Formula, Symmetry, System, Functional, Remark, Result
CsErZnSe3, Cmcm, Mg on Er's site, r²SCAN+rVV10 with HSE06 band edges, further charges may be stable; 4f levels left out, acceptor ionization energy (0/-1) 0.65 eV; (0/-1) charge transition level below the CBM 2.40 eV
monoclinic Hf3O3N2, Cm, "Al_Hf, Wyckoff position 2a (0, 0, 0)", DD-RSH-CAM, further charges may be stable, acceptor ionization energy (0/-1) 0.92 eV; (0/-1) charge transition level below the CBM 4.30 eV
V2O3(SeO4)2, C2/c, Nb on V's site, r²SCAN with HSE06 band edges, further charges may be stable, (+3/0) charge transition level above the VBM 1.11 eV; (+3/0) charge transition level below the CBM 2.62 eV
baddeleyite-type hafnium oxide, -, (C_O + N_O) complex, DFT (r2SCAN), the host may rearrange around C_O–N_O(+5); a level of C_O–N_O may be missing, (+5/+3) charge transition level above the VBM 1.23 eV
rhombohedral ordered Ga0.5Al0.5P, R3m, "C_P, Wyckoff position 3a (0, 0, 0.12)", hybrid DFT (HSE06), -, acceptor ionization energy (0/-1) 0.07 eV; (0/-1) charge transition level below the CBM 2.19 eV
monoclinic bismuth indium tin selenide (Bi3InSn2Se8), C2/m, "N_Se, 4i site at (0.34, 0, 0.32)", r²SCAN+rVV10 with HSE06 band edges, -, acceptor ionization energy (0/-1) 0.00 eV; (0/-1) charge transition level below the CBM 0.65 eV
tetragonal AgCu2SbS4, I-42m, W_Sb, hybrid DFT (HSE06), -, (+1/0) charge transition level above the VBM 0.71 eV; donor ionization energy (+1/0) 0.00 eV
Ag2SnTe2Se, Cmc21, Sn vacancy, hybrid DFT (HSE06), -, acceptor ionization energy (0/-1) 0.26 eV; (0/-1) charge transition level below the CBM 0.28 eV
tetragonal SrSnO3, I4/mcm, Li on Sr's site, DD-RSH-CAM, -, (+1/0) charge transition level above the VBM 1.32 eV; donor ionization energy (+1/0) 3.50 eV; acceptor ionization energy (0/-1) 1.84 eV; (0/-1) charge transition level below the CBM 2.97 eV
monoclinic lutetium titanium oxide (Lu2Ti4O11), C2/c, Zr_Lu, r²SCAN with HSE06 band edges, further charges may be stable, (+1/0) charge transition level above the VBM 4.15 eV; donor ionization energy (+1/0) 0.65 eV
tetragonal ordered Zr0.75Ti0.25O2, I-42m, Zr_i, DD-RSH-CAM, -, (+4/+3) charge transition level above the VBM 3.99 eV; (+4/+3) charge transition level below the CBM 2.14 eV
hexagonal bismuth tantalum oxide (BiTa7O19), P-6c2, H_i, DD-RSH-CAM, -, (+1/-1) charge transition level above the VBM 4.32 eV; (+1/-1) charge transition level below the CBM 0.92 eV